Task: estimate the r2SCAN+SOC result for V2Ni2PtPd in Pmm2.
Answer: cell volume V 76.45 Å³, number of formula units Z 1 and volume per atom 12.74 Å³

Task: estimate the MS1 result for tetragonal Sr$_2$Ca$_2$Sb$_2$S in I4/mmm, #139.
Answer: cell volume V 472.9 Å³ and number of atoms in the cell 14

Task: estimate the MACE-MPA-0 (machine-learned potential) result for trigonal In$_6$NP$_2$As$_3$ in P3m1, #156.
Answer: cell volume V 313.9 Å³ and number of formula units Z 1

Q: What does PET-OMat-S (machine-learned potential) give for orthorhombic Ni$_2$Al in Pnma, #62?
A: The cell volume V (12 atoms) is 138.0 Å³.

Task: estimate the SevenNet-0 (machine-learned potential) result for hexagonal BaSn$_5$ in P6/mmm, #191.
Answer: cell volume V 186.4 Å³, number of atoms in the cell 6 and volume per atom 31.07 Å³

Task: estimate the r2SCAN+rVV10 result for rhombohedral MgInPSe in R3m, #160.
Answer: cell volume V (hexagonal axes) 311.4 Å³, number of atoms in the cell 12 and volume per atom 25.95 Å³

Task: estimate the r2SCAN+U result for orthorhombic Ca$_2$NiO$_4$ in Pbam, #55.
Answer: cell volume V (14 atoms) 161.7 Å³ and volume per atom 11.55 Å³

Task: estimate the r2SCAN result for KGaO2 in Pna21.
Answer: cell volume V (16 atoms) 244.6 Å³

Q: What does WC give for monoclinic RbInSe in P2$_1$/m, #11?
A: The cell volume V is 200.9 Å³ and the number of atoms in the cell is 6.

Task: estimate the GFN1-xTB (tight binding) result for trigonal PbSi$_7$ in P3m1, #156.
Answer: cell volume V (Z = 1) 193.1 Å³ and volume per atom 24.14 Å³

Task: estimate the MACE-MPA-0 (machine-learned potential) result for tetragonal NbSi$_3$C$_4$ in P-4m2, #115.
Answer: cell volume V (Z = 1) 91.11 Å³

Task: estimate the HSE06 result for orthorhombic Sc$_4$AsP$_2$Te in Cmmm, #65.
Answer: cell volume V 329.9 Å³, number of formula units Z 2 and volume per atom 20.62 Å³

Task: estimate the GAM result for orthorhombic ordered GaP$_{0.5}$As$_{0.5}$ in Pmc2$_1$, #26.
Answer: cell volume V (8 atoms) 182.0 Å³

Q: What does r2SCAN give for KAl2Ge2 in I4/mmm?
A: The cell volume V (10 atoms) is 243.1 Å³ and the volume per atom is 24.31 Å³.

Q: What does r2SCAN+rVV10 give for tetragonal PtNiCu$_6$ in P4/mmm, #123?
A: The cell volume V (8 atoms) is 93.52 Å³ and the volume per atom is 11.69 Å³.

Task: estimate the r2SCAN result for tetragonal Ce$_3$Ru$_4$Ge$_{13}$ in P4$_2$mc, #105.
Answer: cell volume V (40 atoms) 739.6 Å³

Task: estimate the r2SCAN result for monoclinic Ti$_3$NbGaGe$_7$ in C2, #5.
Answer: cell volume V (Z = 2) 382.3 Å³

Task: estimate the r2SCAN result for tetragonal Ta$_2$Mn in I4/mmm, #139.
Answer: cell volume V 92.97 Å³, number of atoms in the cell 6 and volume per atom 15.49 Å³

Task: estimate the r2SCAN result for zincblende CdSe in F-43m, #216.
Answer: cell volume V (Z = 4) 230.2 Å³

Task: estimate the optB88-vdW result for orthorhombic Ba$_2$Br$_5$ in Ibam, #72.
Answer: cell volume V 940.0 Å³, number of formula units Z 4 and volume per atom 33.57 Å³

Q: What does r2SCAN give for monoclinic Ba$_3$PtGe$_3$ in C2/m, #12?
A: The cell volume V (28 atoms) is 829.4 Å³.

Q: What does PBE give for cubic Mo$_3$Mn$_2$NiB in Fd-3m, #227?
A: The cell volume V (112 atoms) is 1390 Å³.

Task: estimate the HSE06 result for orthorhombic In$_2$AsP in Pna2$_1$, #33.
Answer: cell volume V 432.3 Å³ and number of formula units Z 4

Q: What does r2SCAN give for orthorhombic CuCrSnS$_4$ in Imma, #74?
A: The cell volume V is 528.6 Å³, the number of atoms in the cell is 28 and the volume per atom is 18.88 Å³.

Q: What does PBEsol give for hexagonal BiAgO$_2$ in P6$_3$/mmc, #194?
A: The cell volume V (Z = 2) is 148.4 Å³.

Task: estimate the r2SCAN+rVV10 result for trigonal LaTiBiO$_6$ in P312, #149.
Answer: cell volume V 127.6 Å³, number of formula units Z 1 and volume per atom 14.18 Å³

Q: What does r2SCAN give for hexagonal InGe$_3$N$_3$ in P6$_3$mc, #186?
A: The cell volume V is 195.4 Å³ and the number of formula units Z is 2.

Q: What does MACE-MPA-0 (machine-learned potential) give for Ti2Pt3 in Fmmm?
A: The cell volume V (Z = 4) is 320.7 Å³.

Q: What does PET-OMat-S (machine-learned potential) give for Mn2Co4SnSb in R-3m?
A: The cell volume V (hexagonal axes) is 323.4 Å³, the number of atoms in the cell is 24 and the volume per atom is 13.48 Å³.

Task: estimate the rev-vdW-DF2 result for NaLuS2 in R-3m.
Answer: cell volume V (hexagonal axes) 257.4 Å³, number of formula units Z 3 and volume per atom 21.45 Å³

Q: What does PBEsol give for cubic MgLaYAl in F-43m, #216?
A: The cell volume V is 416.0 Å³, the number of formula units Z is 4 and the volume per atom is 26.00 Å³.

Task: estimate the PET-OMat-S (machine-learned potential) result for monoclinic RuPtNi$_2$Si$_4$ in Pm, #6.
Answer: cell volume V 107.4 Å³ and number of atoms in the cell 8